Cu2CrS4 [P-42m] | r2SCAN+rVV10 | isochoric specific heat capacity (298 K) 0.493 J/g·K